non-crystalline 64.8HfO2·9.9Al2O3·19.8ZrO2·5.5TiO2
functional: r2SCAN+rVV10
remark: a learned potential made the glass
phonon entropy at 300 K: 2.26 k_B per atom
zero-point energy: 71.6 meV atom⁻¹

a-Fe73Co15B12
functional: r²SCAN
remark: a learned potential made the glass; some cells are partly ordered
phonon entropy at 300 K: 3.14 k_B per atom
zero-point energy: 45.0 meV atom⁻¹